DFT results

formula & symmetry & case & functional & remark & result \\
\hline
hexagonal GaCuHf & P6$_{3}$/mmc & (0001) facet & r2SCAN & - & surface energy 1.93 J/m² \\
tetragonal Zr$_{3}$Si & P4$_{2}$/n & - & r2SCAN & - & vibrational free energy (50 K) 34 meV/atom; vibrational free energy (100 K) 31 meV/atom; vibrational free energy (200 K) 13 meV/atom; vibrational free energy (298 K) -14 meV/atom; vibrational free energy (600 K) -142 meV/atom; vibrational free energy (1000 K) -370 meV/atom \\
Ag2GeO3 & P212121 & - & r2SCAN + spin-orbit coupling & The undoped crystal's own electrons and holes change the coefficient by 10 μV/K or more up to 10¹⁹ per cm³ at 600 K and up to 10²⁰ at 900 K, and the second set's often at heavier doping and lower temperature too. Those values, of which some even have their sign reversed, hang on the gap, and on giving electrons and holes the same relaxation time. r2SCAN usually makes a gap too narrow. HSE06 gives these bands a gap of 1.29 eV & undoped Seebeck coefficient with scattering by density of states (300 K) -718 μV/K; undoped Seebeck coefficient with scattering by density of states (600 K) -396 μV/K; undoped Seebeck coefficient with scattering by density of states (900 K) -276 μV/K \\
MgY2 & Cmcm & (001) surface, 13.5 Å film & r2SCAN+D3(BJ)-ATM & - & work function 3.45 eV \\